When FeTe [Fm-3m] is calculated with WC (remark: not the ground state), the conventional cell volume is 161.9 Å³ and the number of formula units Z is 4.